Calculated properties

LDA run on Ti7HfSi8 (Pmmm) finished: unit cell volume = 226.8 Å³, number of atoms in the cell = 16, volume per atom = 14.17 Å³
r²SCAN run on MoCa3O6 (R-3) finished: unit cell volume (hexagonal axes, Z = 6) = 827.4 Å³
HSE06 run on BaAu2Sn (R-3m) finished: unit cell volume (hexagonal axes, 12 atoms) = 338.2 Å³
MACE-MPA-0 (machine-learned potential) run on Pb2ZnN2 (I4/mmm) finished: unit cell volume = 189.3 Å³, number of formula units Z = 2